crystal  symmetry  method  result
NbCo4Ag  F-43m  r2SCAN  N_4d(EF) of Nb in states/(eV·Nb atom) 0.53; N_3d(EF) of Co in states/(eV·Co atom) 1.24; N_4d(EF) of Ag in states/(eV·Ag atom) 0.083
Au5GeSb4  I4/mmm  r2SCAN  N_5d(EF) of Au in states/(eV·Au atom) 0.12; N_4s(EF) of Ge in states/(eV·Ge atom) 0.042; N_4p(EF) of Ge in states/(eV·Ge atom) 0.65; N_5s(EF) of Sb in states/(eV·Sb atom) 0.039; N_5p(EF) of Sb in states/(eV·Sb atom) 0.64
MgTiIrPt  F-43m  r2SCAN  N_3d(EF) of Ti in states/(eV·Ti atom) 0.82; N_5d(EF) of Ir in states/(eV·Ir atom) 0.65; N_5d(EF) of Pt in states/(eV·Pt atom) 0.58
LiMg2Ir  Fm-3m  r2SCAN  N_5d(EF) of Ir in states/(eV·Ir atom) 0.36
ScCu5  P6/mmm  r2SCAN  N_3d(EF) of Sc in states/(eV·Sc atom) 0.94; N_3d(EF) of Cu in states/(eV·Cu atom) 0.14
TiNb4Tc5  P4/mmm  r2SCAN  N_3d(EF) of Ti in states/(eV·Ti atom) 0.21; N_4d(EF) of Nb in states/(eV·Nb atom) 0.18; N_4d(EF) of Tc in states/(eV·Tc atom) 0.24
Hf4Ir2In5  P2/m  r2SCAN  N_5d(EF) of Hf in states/(eV·Hf atom) 0.45; N_5d(EF) of Ir in states/(eV·Ir atom) 0.41; N_5s(EF) of In in states/(eV·In atom) 0.030; N_5p(EF) of In in states/(eV·In atom) 0.17
BaYNi10  Pmmm  r2SCAN  N_5d(EF) of Ba in states/(eV·Ba atom) 0.21; N_4d(EF) of Y in states/(eV·Y atom) 0.25; N_3d(EF) of Ni in states/(eV·Ni atom) 0.75
cubic GeS  Fm-3m  r2SCAN  N_4s(EF) of Ge in states/(eV·Ge atom) 0.00; N_4p(EF) of Ge in states/(eV·Ge atom) 0.003; N_3p(EF) of S in states/(eV·S atom) 0.001
BaRh3Pb6  Cmcm  r2SCAN  N_5d(EF) of Ba in states/(eV·Ba atom) 0.33; N_4d(EF) of Rh in states/(eV·Rh atom) 0.51; N_6s(EF) of Pb in states/(eV·Pb atom) 0.056; N_6p(EF) of Pb in states/(eV·Pb atom) 0.31
Y5Sn3P  P63/mcm  r2SCAN  N_4d(EF) of Y in states/(eV·Y atom) 0.27; N_5s(EF) of Sn in states/(eV·Sn atom) 0.004; N_5p(EF) of Sn in states/(eV·Sn atom) 0.071; N_3p(EF) of P in states/(eV·P atom) 0.085
NiCoPd2Te6  R3  r2SCAN  N_3d(EF) of Ni in states/(eV·Ni atom) 0.50; N_3d(EF) of Co in states/(eV·Co atom) 0.73; N_4d(EF) of Pd in states/(eV·Pd atom) 0.37; N_5s(EF) of Te in states/(eV·Te atom) 0.038; N_5p(EF) of Te in states/(eV·Te atom) 0.52
Sr2CaAgN  P4/mmm  r²SCAN+rVV10  N_4d(EF) of Sr in states/(eV·Sr atom) 0.54; N_3d(EF) of Ca in states/(eV·Ca atom) 0.40; N_4d(EF) of Ag in states/(eV·Ag atom) 0.020; N_2p(EF) of N in states/(eV·N atom) 0.18
PtIrSe4  P2/m  r²SCAN+rVV10  N_5d(EF) of Pt in states/(eV·Pt atom) 0.10; N_5d(EF) of Ir in states/(eV·Ir atom) 0.39; N_4p(EF) of Se in states/(eV·Se atom) 0.23
Mn3RhTe8  R-3m  r²SCAN+rVV10  N_3d(EF) of Mn in states/(eV·Mn atom) 0.20; N_4d(EF) of Rh in states/(eV·Rh atom) 0.27; N_5s(EF) of Te in states/(eV·Te atom) 0.006; N_5p(EF) of Te in states/(eV·Te atom) 0.44
Mg14ZnIn  P4/mmm  r2SCAN  N_3d(EF) of Zn in states/(eV·Zn atom) 0.005; N_5s(EF) of In in states/(eV·In atom) 0.052; N_5p(EF) of In in states/(eV·In atom) 0.53